Within r²SCAN, Al1 C1 Mo2 (R3m, no. 160) is found to have a ρa(300 K) of 13 micro-ohm cm and a ρc(300 K) of 35 micro-ohm cm.

Mg8 Rh4 Sr1 (I4/mmm, no. 139) was studied in r²SCAN, where its volume equals 18.9 Å^3/atom.

P1 Pd4 Si1 (Pnma, no. 62) was studied in r²SCAN, where its average interband contribution to Im(ε) in the 800–2500 nm range equals 36.

Within r²SCAN, Cu2 O8 Ru3 (C2/m, no. 12) is found to have a net magnetization of 0.00 μ_B/atom.

Sr1 Tl2 (P63/mmc, no. 194) was studied in r²SCAN, where its absorption cross section per unit volume of a small sphere in water from 400 to 700 nm equals 15 μm²/μm³ and its absorption cross section per unit volume of a small sphere in water from 700 to 1350 nm equals 2.7 μm²/μm³.

Within r²SCAN, B4 Rh4 Sc1 (P42/nmc, no. 137) is found to have a Sc-3d N(EF) per eV per Sc atom of 0.83, a Rh-4d N(EF) per eV per Rh atom of 0.53 and a B-2p N(EF) per eV per B atom of 0.25.

Within r²SCAN, wesselsite (SrCuSi4O10) is found to have a pressure dependence ∂νi/∂P of the highest-frequency vibration of 7.5 cm-1/GPa, a Grüneisen parameter γi of the highest-wavenumber mode of 0.55, a γ_min for phonon modes with ω ≥ 50 cm-1 of -15.1 and a bulk modulus of elasticity of 96 GPa.

Within r²SCAN+D3(BJ), CrS2 (R3m) is found to have a calculated Eg (direct) of 0.985 eV.

Interstitial H in AuGaS2 (Cc) (in the growth that favours it most) was studied in r²SCAN with HSE06 band edges (remark: further charges may be stable), where its defect formation energy of the +1 charge state for EF at the valence band edge equals 0.64 eV, its defect formation energy of the 0 charge state for EF at the valence band edge equals 2.05 eV and its defect formation energy of the -1 charge state for EF at the valence band edge equals 3.35 eV.

Within r²SCAN+rVV10 with HSE06 band edges, monolayer CdI2 stacked on monolayer Bi2Te2S (remark: this method failed a lab check: barrier for holes) is found to have a ΔEv (Bi2Te2S relative to CdI2) of 1.024 eV.

NbPd6Cu (P4/mmm) was studied in r²SCAN (remark: metallic, and in good metals electrons carry most of the heat), where its Pugh ratio (K/G) equals 2.79, its vl equals 5.00 km s⁻¹, its sound velocity vT (shear mode) equals 2.46 km s⁻¹, its Debye sound velocity vD equals 2.77 km s⁻¹, its Debye temperature equals 336 K and its lower limit of lattice thermal conductivity equals 0.92 W m-1 K-1.

Within non-SCC DFTB+LJ (tight binding), MoS3 (Pnma) (-1.2% biaxial strain in the (001) plane) (remark: doubtful) is found to have a mh* (harmonic average over directions) of 1.618 m₀.

Within r²SCAN, Ag2 C2 O6 Zn1 (C2/m, no. 12) is found to have a density of 5.44 g/cm³.

Within r²SCAN+U, CaMn2(P2O7)2 (P1) is found to have an E_VBM − E_VBM(opposite spin) of 0.40 eV and a fully spin-polarised energy range at the bottom of the conduction band of 2.01 eV.

Within r²SCAN, Cu1 S7 Sn1 Y3 (P63, no. 173) (temperature: 600 K) is found to have a phonon frequency below which 50% of the heat is carried of 38 cm⁻¹ and a phonon frequency below which 90% of the heat is carried of 115 cm⁻¹.

S3 Se3 Ti1 Zr2 (R3, no. 146) was studied in r²SCAN+rVV10, where its a-axis length equals 6.328 Å, its unit-cell parameter c equals 17.96 Å, its density equals 4.507 g/cm³ and its mean NN distance equals 2.515 Å.